r²SCAN with HSE06 band edges predicts that interstitial O in ZnSc2O4 (space group Fd-3m) (in the growth that favours it most) (remark: further charges may be stable) has a formation energy with Fermi level at valence band top (charge +1) of 1.83 eV, a formation energy with Fermi level at valence band top (charge 0) of 2.95 eV, a formation energy with Fermi level at valence band top (charge -1) of 6.22 eV and a formation energy with Fermi level at valence band top (charge -2) of 9.13 eV.
r²SCAN with HSE06 band edges predicts that S vacancy in Y3GaS6 (space group Cmc21) (site 8b at 0.16 0.03 0.29, in the growth that favours it most) (remark: further charges may be stable) has a formation energy with Fermi level at valence band top (charge +2) of -1.95 eV, a formation energy with Fermi level at valence band top (charge +1) of 0.50 eV and a formation energy with Fermi level at valence band top (charge 0) of 3.31 eV.
r²SCAN with HSE06 band edges predicts that an O vacancy (VO) in Ba7Zr(BO3)6 (space group R-3) (site 18f at 0.04 0.87 0.17, in the growth that favours it most) has a formation energy with Fermi level at valence band top (charge +2) of -4.49 eV, a formation energy with Fermi level at valence band top (charge +1) of -1.65 eV, a formation energy with Fermi level at valence band top (charge 0) of 1.79 eV, a formation energy with Fermi level at valence band top (charge -1) of 7.01 eV and a formation energy with Fermi level at valence band top (charge -2) of 12.60 eV.
r²SCAN with HSE06 band edges gives W incorporated on the vanadium sublattice (W_V) in Sr2V2O7 (space group C2/m) (in the growth that favours it most) a formation energy with Fermi level at valence band top (charge 0) of 2.22 eV.
r²SCAN+rVV10 with HSE06 band edges gives Mn on Ga's site in K6Na3GaSb4 (space group P63/mmc) (in the growth that favours it most) a formation energy with Fermi level at valence band top (charge -2) of 2.67 eV and a formation energy with Fermi level at valence band top (charge -3) of 4.23 eV.
r²SCAN+rVV10 with HSE06 band edges predicts that Tm incorporated on the Dy sublattice (TmDy) in RbDyS2 (space group R-3m) (in the growth that favours it most) has a formation energy with Fermi level at valence band top (charge +2) of 0.60 eV, a formation energy with Fermi level at valence band top (charge +1) of 0.02 eV and a formation energy with Fermi level at valence band top (charge 0) of 0.02 eV.
r²SCAN with HSE06 band edges gives Nd incorporated on the Bi sublattice (NdBi) in BiTa7O19 (space group P-6c2) (in the growth that favours it most) (remark: further charges may be stable) a formation energy with Fermi level at valence band top (charge 0) of 0.03 eV.
r²SCAN with HSE06 band edges gives the H self-interstitial (H_i) in Pr2(HPO3)3·H2O (space group P21/c) (in equilibrium with the phases into which the crystal would decompose) a formation energy with Fermi level at valence band top (charge +1) of -2.92 eV and a formation energy with Fermi level at valence band top (charge 0) of 2.41 eV.
r²SCAN with HSE06 band edges predicts that Cl incorporated on the O sublattice (ClO) in MgO2 (space group Pa-3) (in equilibrium with the phases into which the crystal would decompose) has a formation energy with Fermi level at valence band top (charge +1) of 1.59 eV, a formation energy with Fermi level at valence band top (charge 0) of 3.62 eV and a formation energy with Fermi level at valence band top (charge -1) of 7.01 eV.
r²SCAN with HSE06 band edges predicts that antisite N on the Zn sublattice (NZn) in Zn4P6ON12 (space group I-43m) (in equilibrium with the phases into which the crystal would decompose) has a formation energy with Fermi level at valence band top (charge -3) of 17.42 eV.
r²SCAN+rVV10 with HSE06 band edges gives a Te vacancy (VTe) in CdInSbTe (space group R3m) (in the growth that favours it most) (remark: further charges may be stable) a formation energy with Fermi level at valence band top (charge +2) of 1.05 eV, a formation energy with Fermi level at valence band top (charge +1) of 1.58 eV and a formation energy with Fermi level at valence band top (charge 0) of 1.53 eV.
r²SCAN with HSE06 band edges gives a Se vacancy (VSe) in Y4TiO4Se4 (space group C2/m) (site 4i at 0.12 0 0.63, in the growth that favours it most) (remark: further charges may be stable; By its imaginary polar vibration the perfect crystal would distort at 0 K, and these numbers are for the undistorted form) a formation energy with Fermi level at valence band top (charge +2) of -1.61 eV, a formation energy with Fermi level at valence band top (charge +1) of -0.43 eV and a formation energy with Fermi level at valence band top (charge 0) of 0.76 eV.